{"compound": "AgBI4", "space_group": "I-4, No. 82", "method": "DFT-r2SCAN", "theoretical density [g/cc]": 4.68, "cohesive energy per atom [eV per atom]": 2.51}
{"compound": "fluorite cadmium difluoride", "method": "r2SCAN+rVV10", "arithmetic mean of the Voigt and Reuss shear moduli [GPa]": 35.92, "Hill-averaged Young's modulus [GPa]": 97.88, "elastic tensor component C11 [GPa]": 194.4, "elastic tensor component C12 [GPa]": 80.53, "elastic tensor component C44 [GPa]": 26.16, "measured": "shear modulus = 32.62 GPa (fluorite, 295 K, Hill average of single-crystal constants, ultrasonic pulse), C11 = 186 GPa (fluorite, single crystal, 300 K, ultrasonic), C12 = 67 GPa (cubic), C44 = 22 GPa (fluorite, single crystal, 295 K)"}
{"compound": "MoBTe3", "space_group": "P-3m1", "method": "r2SCAN+D4", "net spin moment [Bohr magnetons per atom]": 0.00}
{"compound": "Fe3As", "space_group": "Pm-3m, No. 221", "system": "double counting: fixed, kelvin: 600", "method": "PBEsol+DMFT at 600 K with a fixed double counting", "minimum of the magnetic-ion character at the VBM and at the CBM (DMFT, 0 if gapless or if the gap is set by a wide band) [%]": 0.0}
{"compound": "alpha-zinc metaphosphate", "method": "DFT-r2SCAN", "theoretical E_g (direct) [eV]": 5.77}
{"compound": "Sc2BiF9", "space_group": "Cmmm, No. 65", "method": "DFT-PBEsol", "remark": "doubtful", "m_e* [m_0]": 3.91}
{"compound": "Zn2Mo3O8", "space_group": "R-3m", "method": "r2SCAN+U", "theoretical density [g/cc]": 5.76, "energy relative to the most stable decomposition products [meV atom⁻¹]": 102}
{"compound": "BiCuCa", "space_group": "P6_3/mmc, No. 194", "method": "DFT-r2SCAN", "E_f [eV per atom]": -0.57}